Calculated properties

1. Pb3Ge3S2Se2Te2 (Cm): r²SCAN directionally averaged hole effective mass (harmonic mean) 0.312 mₑ
2. VPtGa (F-43m): PET-OMAD-S (machine-learned potential) frequency of the lowest Γ-point optical mode (negative values denote imaginary frequencies) 212.6 cm-1, average κL at 300 K 21.02 W/mK, directionally averaged lattice thermal conductivity at 300 K without isotope scattering 21.26 W/mK
3. Sr5P3F (P63/mcm), electrons as charge carriers: r2SCAN+SOC (remark: The undoped crystal's own electrons and holes change the coefficient by 10 μV/K or more up to 10¹⁸ per cm³ at 900 K, and the second set's often at heavier doping and lower temperature too. Those values hang on the gap, and on giving electrons and holes the same relaxation time. r2SCAN usually makes a gap too narrow. HSE06 gives these bands a gap of 1.51 eV) Seebeck coefficient (1e+18 cm⁻³ doping, 600 K) -667 μV/K, Seebeck coefficient (1e+19 cm⁻³ doping, 600 K) -469 μV/K, Seebeck coefficient (1e+20 cm⁻³ doping, 600 K) -272 μV/K, Seebeck coefficient (1e+21 cm⁻³ doping, 600 K) -93 μV/K
4. HgPt4Te3 (P-3m1): r²SCAN average volume per atom 23.0 Å^3/atom
5. Ni2MnCr (I4/mmm): r²SCAN unsigned quadrupole coupling constant (QCC) of Mn 8.35 MHz, highest ν_NQR(Mn) 2.50 MHz, Vzz at the Ni nucleus 0.54 ×10²¹ V/m², nickel electric field gradient (EFG) asymmetry parameter 0.00, unsigned quadrupole coupling constant (QCC) of Ni 2.13 MHz, highest ν_NQR(Ni) 1.07 MHz
6. SnTlPt2 (Pmmn): r²SCAN unscreened Drude ħω_p 6.36 eV, lowest principal unscreened plasma frequency 4.93 eV, lowest bulk plasmon energy 11.69 eV, negative of the ratio of the real to the imaginary part of the permittivity at 633 nm 0.37, solar absorptance αs (opaque) 34 %, visible transmittance T_vis at a film thickness of 10 nm 30 %
7. BaMn2TiSi2O10 (P21/m): r2SCAN+U Curie temperature 187 K, mean-field ordering temperature 434 K, θCW 433 K, total magnon bandwidth W_mag 107 meV
8. Ga2Ca3Te2O12 (I-42d): r²SCAN rigidity modulus 60 GPa, tensile modulus 152 GPa